When UCoGa₅ (P4/mmm) is calculated with PET-OMat-S (machine-learned potential), the unit cell volume is 121.5 Å³, the number of formula units Z is 1 and the volume per atom is 17.36 Å³.
When Nb₂TiSiC₄ (P3m1) is calculated with HSE06 hybrid DFT, the unit cell volume is 102.1 Å³ and the number of formula units Z is 1.
We ran r2SCAN meta-GGA on MnGaAm3S7 (P63) and found that its unit cell volume is 526.3 Å³ and its number of formula units Z is 2.
When In₄AlPBi₄ (I4̄m2) is calculated with DFT (PBEsol), the unit cell volume is 678.2 Å³, the number of atoms in the cell is 20 and the volume per atom is 33.91 Å³.